{"formula": "rutile GeO2", "sg": "P42/mnm", "xc": "PBEsol", "average linear thermal expansion coefficient at 300 K [×10⁻⁶ K⁻¹]": 5.593, "Gruneisen gamma at 300 K": 1.224, "C_p at 300 K [J/(mol K)]": 52.35, "S(298.15 K) [J/(mol K)]": 42.30, "expt.": "linear thermal expansion coefficient 4.51 10⁻⁶/K (tetragonal, 300 K, directional average), Grüneisen parameter 1.166 (rutile, 293 K, thermal, from Hill average bulk modulus, ultrasonic pulse), heat capacity 50.4 J/(mol K) (rutile, 293 K), standard entropy 9.5 cal/(mol K) (tetragonal, 298 K)"}
{"formula": "rock-salt ScSb", "sg": "Fm-3m", "case": "at 3 GPa", "xc": "PBEsol", "average linear thermal expansion coefficient at 300 K [×10⁻⁶ K⁻¹]": 9.256, "Gruneisen gamma at 300 K": 1.395, "C_p at 300 K [J/(mol K)]": 47.90, "S(298.15 K) [J/(mol K)]": 68.64}